First-principles data

rock salt palladium monohydride; r²SCANh; cell volume: 68.48 Å³; number of formula units Z: 4
MoCo$_{3}$Si$_{5}$ (space group No. 156); r²SCAN+rVV10; cell volume (Z = 1): 117.0 Å³